Computed values

r²SCAN gives Ca2MnN2 (space group C2/m) a B0 of 85 GPa. r²SCAN gives Ce3PrNd2N6 (space group C2/m) an E_f of -1.65 eV/atom. r2SCAN+rVV10 predicts that triclinic YVSe2S2 (space group P-1, #2) has an average volume per atom of 25.6 A^3/atom. GGA-PBEsol gives tetragonal LaPbO2Br (space group I4mm, #107) (+2% (001) biaxial strain) a minimum optical phonon frequency ω_min at the Γ point (imaginary modes negative) of 58.00 cm-1, an average high-frequency dielectric constant of 5.203, a long-wavelength refractive index n∞ averaged over polarisation directions of 2.281 and an optical birefringence (extraordinary minus ordinary) of -0.122. HSE06+SOC predicts that mobile holes (h⁺) in triclinic Sc2SiO4(CO3) (space group P-1, #2) (remark: The holes are so heavy that they may hop rather than move in bands, which the calculation assumes) has a Seebeck coefficient (1e+18 cm⁻³ doping, 300 K) of 729 μV K⁻¹, a Seebeck coefficient (1e+19 cm⁻³ doping, 300 K) of 531 μV K⁻¹, a Seebeck coefficient (1e+20 cm⁻³ doping, 300 K) of 334 μV K⁻¹ and a Seebeck coefficient (1e+21 cm⁻³ doping, 300 K) of 147 μV K⁻¹. HSE06+SOC predicts that mobile holes (h⁺) in orthorhombic strontium thioaluminate (SrAl2S4) (space group Cccm, #66) has a Seebeck coefficient (1e+18 cm⁻³ doping, 900 K) of 761 μV K⁻¹, a Seebeck coefficient (1e+19 cm⁻³ doping, 900 K) of 562 μV K⁻¹, a Seebeck coefficient (1e+20 cm⁻³ doping, 900 K) of 364 μV K⁻¹ and a Seebeck coefficient (1e+21 cm⁻³ doping, 900 K) of 171 μV K⁻¹. r2SCAN+rVV10 predicts that NiAs-type aluminum arsenide has a net magnetization of 0.00 μ_B/atom. HSE06+SOC predicts that tetragonal CdIn2SnAs4 (space group I-42m, #121) has a Seebeck coefficient at zero doping and 300 K with 1/τ(E) ∝ DOS(E) of -471 μV K⁻¹, a Seebeck coefficient at zero doping and 600 K with 1/τ(E) ∝ DOS(E) of -212 μV K⁻¹ and a Seebeck coefficient at zero doping and 900 K with 1/τ(E) ∝ DOS(E) of -136 μV K⁻¹. r2SCAN+rVV10 predicts that La2NIBr2 (space group C2/m) has a formation energy relative to the convex hull of 49 meV/atom, a cohesive energy (E_coh) of 5.01 eV/atom, a density of 5.36 g cm⁻³ and an E_form (SOC) of -2.064 eV/atom. r²SCAN predicts that tetragonal BaRh2GaP (space group I4mm, #107) has a L* (CIELAB colour) of 73, an a* value of 3, a colour coordinate b* of 4 and a chroma (C*ab) of 5. r²SCAN gives Sb-121 Mossbauer data on triclinic Lu3SbO7 (space group P-1, #2) a mean isomer shift δ with respect to InSb of 8.11 mm/s. r²SCAN gives tetragonal CrRuIr2 (space group P4/mmm, #123) a principal EFG component Vzz at the Cr site of -0.11 ×10²¹ V/m², an asymmetry parameter of the electric field gradient at Cr of 0.00, a magnitude of the Cr quadrupole coupling constant of 0.411 MHz, a highest-frequency Cr NQR line of 0.206 MHz, a principal EFG component Vzz at the Ru site of -1.82 ×10²¹ V/m² and an asymmetry parameter of the electric field gradient at Ru of 0.00. GGA-PBEsol gives trigonal Ag2SbGaO4 (space group P-3m1, #164) a minimum optical phonon frequency ω_min at the Γ point (imaginary modes negative) of 21.16 cm-1. r²SCAN predicts that Ba2Pd2Ga (space group C2/c) has a D(EF) of 0.28 per eV per atom. PBE0 gives calcium at the hafnium position in monoclinic hafnium oxide (space group P2_1/c, #14) (remark: the host may rearrange around Ca_Hf(0)) a (2-/0) level relative to the valence band maximum of 1.60 eV. MACE-MPA-0+D3(BJ) (machine-learned potential) gives trigonal Tl2Ga2S3Te (space group P3m1, #156) (at p = 1 GPa) a minimum optical phonon frequency ω_min at the Γ point (imaginary modes negative) of 13.39 cm-1. r2SCAN+rVV10 predicts that RuAl(110) in contact with rhombohedral perovskite-type LaAlO3(10−14) (remark: this method failed a lab check: a work of adhesion's change between two substrates) has an ideal work of separation of 1.68 J/m^2, a work of adhesion (lesser of the work of separation and twice the metal surface energy) of 1.68 J/m^2 and a contact angle θ of 112 °. r²SCAN predicts that orthorhombic Ba3PtAu (space group Cmmm, #65) has a D(EF) of 0.79 per eV per atom. r2SCAN+rVV10 gives P4/nmm CuMnAs(100) on a Fm-3m ZrO2(111) substrate (remark: this method failed a lab check: work of separation) an ideal work of separation of 1.30 J/m^2. r²SCAN predicts that orthorhombic CuAlSnS4 (space group Imma, #74) has an effective mass of electrons of 0.74 m_e. r²SCAN gives triclinic Sr2MoO5 (space group P1, #1) a B0 of 58 GPa. GGA-PBEsol gives orthorhombic TiMoSi (space group Ima2, #46) a minimum optical phonon frequency ω_min at the Γ point (imaginary modes negative) of 134.9 cm-1, an electron-phonon coupling strength λ of 0.264 and an electron mean free path (EMFP) at room temperature of 5.173 nm. r2SCAN shifted to the HSE06 gap predicts that IrSbSe (space group Pca21) has a calculated energy difference ΔE (absorption onset minus band gap) of 0.48 eV, a direct optical absorption onset E_onset at 10 μm⁻¹ of 2.34 eV, an α at 589 nm (direct transitions only) of 3.0 per μm and a limiting efficiency of a 0.5-micrometre-thick solar cell based on the direct absorption spectrum of 16.0 %. r²SCAN gives rhombohedral Na4Cd3PaO8 (space group R-3m, #166) a Fermi-level DOS projected onto Cd 4d orbitals (per eV per Cd atom) of 0.11, a Fermi-level DOS projected onto Pa 6d orbitals (per eV per Pa atom) of 0.039, a Fermi-level DOS projected onto Pa 5f orbitals (per eV per Pa atom) of 0.033 and a Fermi-level DOS projected onto O 2p orbitals (per eV per O atom) of 0.40.